DFT results

| Crystal | Symmetry | Functional | Static relative permittivity | measured |
|---|---|---|---|---|
| Al2GeS | I-42d | r2SCAN meta-GGA | 12.2 | - |
| YbClF | P4/nmm | r2SCAN meta-GGA | 9.5 | - |
| LaAs2 | P2_1/c | HSE06 hybrid DFT | 21.3 | - |
| CaF2 | Fm-3m | r2SCAN+D4 | 7.1 | static permittivity 6.64 (303 K) |
| ZrP2Se6 | R3 | r2SCAN and r2SCAN+rVV10 | 10.4 | - |
| LiSr3RuO6 | R-3c | r2SCAN and HSE06 | 15.5 | - |
| YCd2SbO6 | R3 | DFT (PBEsol) | 16.5 | - |
| CsSbTeO6 | Imma | r2SCANh | 9.9 | - |